Computed values

r2SCAN+rVV10 shifted to the HSE06 gap predicts that C<sub>6</sub>H<sub>4</sub>Cl<sub>2</sub>MnN<sub>2</sub> in No. 14 has a direct absorption edge (α = 1 μm⁻¹) of 3.92 eV, a calculated excess of the optical onset over the energy gap of 0.50 eV, a direct absorption edge (α = 10 μm⁻¹) of 5.65 eV, an α<sub>dir</sub>(589 nm) of 0.00 per μm and an ideal solar cell efficiency η (thickness L = 0.5 μm, direct absorption) of 0.7 %.
rev-vdW-DF2 predicts that ordered Ac<sub>2</sub>Si<sub>0.5</sub>Ge<sub>0.5</sub>I<sub>2</sub> in No. 10 (biaxially strained by -1.2% in the (001) plane) has a cell length a of 7.909 Å, a b lattice parameter of 4.574 Å, a c-axis length of 11.39 Å, a density of 6.279 g/cc, a mean nearest-neighbor separation of 3.258 Å and a shortest Ac–X distance (X in the first shell) of 3.160 Å.
EAM (force field) predicts that WPt<sub>2</sub>Ni in No. 47 has a frequency of the lowest Γ-point optical mode (negative values denote imaginary frequencies) of 69.90 cm-1.
r2SCAN predicts that a self-trapped hole in Ba2TmNbO6 in Fm-3m has a self-trapping energy of 0.44 eV, an energy level above the valence band maximum of 1.59 eV, a structural distortion energy ΔE<sub>dist</sub> of 1.15 eV and a hopping barrier of 0.12 eV.
r2SCAN with HSE06 band edges predicts that a copper-on-scandium antisite in 2H-copper scandium oxide has a ZPL energy for hole capture by the -2 charge state of 2.25 eV.
r2SCAN+rVV10 predicts that the P6<sub>3</sub>/mmc MnTe(10-10)/P-4m2 CdZnTe<sub>2</sub>(001) [zincblende (100)] interface has a separation work of 0.230 J/m2, a shortest interatomic distance across the interface of 2.99 Å and an interfacial dipole of -0.687 eV.
r2SCAN+D3(BJ) gives InAl<sub>2</sub>Ga<sub>3</sub>Se<sub>5</sub>S in No. 8 a mean nearest-neighbour (NN) distance of gallium for a coordination number of 4 of 2.459 Å and a mean nearest-neighbour (NN) distance of aluminum for a coordination number of 4 of 2.455 Å.
r2SCAN+U gives SrNiO3 in Pm-3m a magnetization M of 0.00 μB/atom.
vdW-DF3-opt2 gives BeMgGe<sub>2</sub>As<sub>4</sub> in No. 121 a calculated VBM–CBM gap of 0.00 eV.
r2SCAN+U and HSE06 predicts that Mg<sub>2</sub>CoF<sub>6</sub> in No. 146 has a k²_max (thickness-shear mode) of 0.9 %, a maximum effective transverse piezoelectric coefficient e<sub>31</sub>,f of 0.22 C/m² and a max. energy harvesting FoM of 1.2 GPa.
RPA+ on HSE06's orbitals gives migration of the nickel interstitial in 3C-carborundum (neutral charge state) (remark: this method missed its lab check) an E<sub>m</sub> (3D) of 2.43 eV.
r2SCAN + SOC gives holes in KTlO in C2/m a Seebeck coefficient S at T = 300 K and doping concentration 1e+18 cm⁻³ of 629 μV K⁻¹, a Seebeck coefficient S at T = 300 K and doping concentration 1e+19 cm⁻³ of 431 μV K⁻¹, a Seebeck coefficient S at T = 300 K and doping concentration 1e+20 cm⁻³ of 238 μV K⁻¹ and a Seebeck coefficient S at T = 300 K and doping concentration 1e+21 cm⁻³ of 86 μV K⁻¹.
r2SCAN gives NbNi<sub>2</sub>Ru in No. 123 a magnetization M of 0.14 μB/atom.
RPA+ on r2SCAN's orbitals gives vacancy-assisted diffusion of substitutional lanthanum on zirconium sites in monoclinic zirconium oxide (5- charge state) (remark: this method missed its lab check) a barrier height for migration in the [0 0 1] direction of 2.84 eV.
LDA predicts that a neutral iodine-site vacancy (site 3 of 3) in ordered MgBr<sub>0.5</sub>I<sub>1.5</sub> in No. 6 (relative to the pure elements, supercell of 24 atoms) (remark: doubtful: it includes the strain energy of another functional's geometry) has a defect formation energy of 3.88 eV.
r2SCAN gives Y<sub>4</sub>Al<sub>5</sub>Si<sub>6</sub> in No. 36 a ⟨V<sub>Bader</sub>⟩(Y) of 16.0 Å3, a ⟨V<sub>Bader</sub>⟩(Al) of 9.5 Å3 and a ⟨V<sub>Bader</sub>⟩(Si) of 30.8 Å3.